Computed values

PET-MAD-S 1.6+D3(BJ) (machine-learned potential) gives AsSeCl (P3m1) a lowest optical phonon frequency at Γ (imaginary shown as negative) of 95.00 cm-1. r2SCAN meta-GGA gives Mg5Ag4Sn (P4/mmm) a Drude plasma energy ħΩ_p of 7.20 eV, an RMS Fermi velocity of 11.8 ×10⁵ m/s, a λ × ρ_0 of 11.7 ×10⁻¹⁶ Ω m², a min. plasma freq. of 6.16 eV, a largest principal value of ω_p of 7.67 eV and a product of resistivity and electron mean free path along the most favourable axis of 10.4 ×10⁻¹⁶ Ω m². r2SCAN meta-GGA gives monoclinic Al2Au8Pd (C2/m) an E_form of -0.20 eV/atom. r2SCAN+U+rVV10 predicts that Fr3Fe2Cl9 (P63/mmc) has a computed electronic band gap of 2.42 eV.